Computed values

Calculations on hexagonal InTaS2 (P63/mmc, #194) with r2SCAN yield a volume of the unit cell (Z = 2) of 167.7 Å³.
Calculations on orthorhombic Sc3GeC (Cmcm, #63) with r2SCAN yield a volume of the unit cell of 351.0 Å³ and a number of atoms in the cell of 20.
Calculations on tetragonal RbNi2As4 (I4/mmm, #139) with r2SCAN+rVV10 yield a volume of the unit cell (14 atoms) of 291.9 Å³.
Calculations on cubic Zr15Ru (Pm-3m, #221) with PET-OMat-S (machine-learned potential) yield a volume of the unit cell (16 atoms) of 358.0 Å³.
With rev-vdW-DF2, we obtain for Er (P63/mmc) a volume of the unit cell of 59.36 Å³ and a number of atoms in the cell of 2.
With r2SCAN, we obtain for BaGe2P2 (P42mc) a volume of the unit cell of 501.4 Å³, a number of formula units Z of 4 and a volume per atom of 25.07 Å³.
With r2SCAN+rVV10, we obtain for cubic Sr3PbSe4 (I-43m, #217) a volume of the unit cell (64 atoms) of 1932 Å³.
With PBEsol, we obtain for monoclinic ordered Sn0.5Si0.5Ge2N4 (C2/m, #12) a volume of the unit cell of 285.9 Å³ and a number of atoms in the cell of 28.